{"compound": "Rb2PaBr4Cl2", "space_group": "C2/m", "method": "r²SCAN+rVV10", "J_s [T]": 0.038}
{"compound": "monoclinic CrRbGeS3", "space_group": "P21/m", "method": "r2SCAN", "J_s [T]": 0.24}
{"compound": "monoclinic C3H4EuN4O3", "space_group": "P21/c", "method": "r²SCAN+rVV10", "J_s [T]": 0.48}
{"compound": "PuAsOSe2", "space_group": "Pccm", "method": "r2SCAN", "J_s [T]": 0.51, "spin polarization at E_F [%]": 82}
{"compound": "monoclinic IrPuRbO6", "space_group": "C2/m", "method": "r2SCAN", "J_s [T]": 0.067, "spin polarization at E_F [%]": 46}
{"compound": "LaMnNi2", "space_group": "Cmcm", "method": "r2SCAN", "remark": "the magnetic order is undecided", "J_s [T]": 0.74, "Fermi-level spin polarization magnitude [%]": 5, "energy gain of the FM state over the most stable alternative spin configuration [meV per magnetic atom]": 4}
{"compound": "cubic Al4Co25", "space_group": "I-43m", "method": "r2SCAN", "J_s [T]": 1.55, "spin polarization at E_F [%]": -65}
{"compound": "PdH2S4O14", "space_group": "P21/c", "method": "r²SCAN+rVV10", "J_s [T]": 0.092}
{"compound": "triclinic Nb2Mn3Co3O16", "space_group": "P1", "method": "r²SCAN+U", "J_s [T]": 0.46}
{"compound": "KNaCe2S4", "space_group": "Imma", "method": "r²SCAN+rVV10", "J_s [T]": 0.11}
{"compound": "monoclinic H6O2UF6", "space_group": "C2/m", "method": "r²SCAN+rVV10", "J_s [T]": 0.14}
{"compound": "orthorhombic TiCr2O5", "space_group": "Cmcm", "method": "r²SCAN+U", "J_s [T]": 0.79}